r2SCAN run on V5CAs3 (P63/mcm, No. 193) finished: unit-cell parameter a = 7.103 Å, unit-cell edge length c = 5.231 Å
r2SCAN run on Cd2HgSe2Te (P3m1, No. 156) finished: unit-cell parameter a = 4.448 Å, unit-cell edge length c = 10.87 Å